Simulation summary

ordered Ba0.5Ca0.5PS3 (space group P21, No. 4) by GGA-PBE → unit-cell volume 497.4 Å³, number of atoms in the cell 20
TaNbS8 (space group P422) by GGA-PBEsol → unit cell volume 181.9 Å³, number of atoms in the cell 10, volume per atom 18.19 Å³
TaVCr4Mo2 (space group P-4m2) by r²SCAN → unit cell volume 107.7 Å³, number of atoms in the cell 8
C6H8B2O4 (space group P-1, No. 2) by HSE06+D3 → unit cell volume 178.9 Å³, number of formula units Z 1
SrEuO2 (space group Pm, No. 6) by PET-OMat-S (machine-learned potential) → cell volume V 204.3 Å³, number of formula units Z 3
MoWTaP3 (space group Cm, No. 8) by PET-MAD-S 1.6 (machine-learned potential) → cell volume V 178.6 Å³, number of atoms in the cell 12
NbAgO3 (space group R-3, No. 148) by GGA-PBEsol → conventional cell volume (hexagonal axes) 395.5 Å³, number of atoms in the cell 30, volume per atom 13.18 Å³
Heusler MnRh2Ge (space group Fm-3m, No. 225) by rev-vdW-DF2 → unit-cell volume (Z = 4) 219.0 Å³, volume per atom 13.69 Å³
La2Si3 (space group Cmcm, No. 63) by r²SCAN → unit cell volume 465.2 Å³, number of formula units Z 4
HfTiS4 (space group P-3m1) by PET-MAD-S 1.6+D3(BJ) (machine-learned potential) → unit-cell volume (6 atoms) 124.5 Å³
rock-salt YS (space group Fm-3m, No. 225) by GGA-PBE → volume of the conventional unit cell 169.1 Å³, number of formula units Z 4
Al7NiTi4 (space group Immm, No. 71) by r²SCAN → conventional cell volume 364.3 Å³, number of atoms in the cell 24
AlAu (space group P-6m2, No. 187) by N12 → unit-cell volume (2 atoms) 36.50 Å³
HfPb2O6 (space group P21/c, No. 14) by HSE06+D3 → cell volume V (36 atoms) 459.7 Å³
AuPdZr4 (space group I422, No. 97) by MS-B86bl → unit cell volume (Z = 2) 246.3 Å³
Cu2ErLaSi2 (space group P-3m1, No. 164) by SevenNet-0 (machine-learned potential) → volume of the conventional unit cell (Z = 1) 118.1 Å³
γ-TeO2 by HSE06 → unit cell volume 197.2 Å³, number of atoms in the cell 12, volume per atom 16.44 Å³
zinc-blende CdSe (space group F-43m) by GGA-PBEsol → unit cell volume 225.0 Å³, number of atoms in the cell 8
CaCl2-type PtO2 by r²SCAN+D3(BJ) → unit cell volume 63.80 Å³, number of atoms in the cell 6, volume per atom 10.63 Å³
rutile-type MnF2 by MACE-MPA-0 (machine-learned potential) (remark: not the ground state) → cell volume (6 atoms) 83.64 Å³
PrHCl2 (space group P63/mmc, No. 194) by optB86b-vdW → unit-cell volume (8 atoms) 174.0 Å³
Sn2PbZnP3Sb (space group P1, No. 1) by GAM → cell volume (8 atoms) 233.8 Å³
Zn2BaSi2 (space group I4/mmm, No. 139) by PET-OMAD-S (machine-learned potential) → unit cell volume 198.1 Å³, number of formula units Z 2, volume per atom 19.81 Å³
TaMoTe4 (space group P-6m2) by rev-vdW-DF2 → unit cell volume 156.5 Å³, number of atoms in the cell 6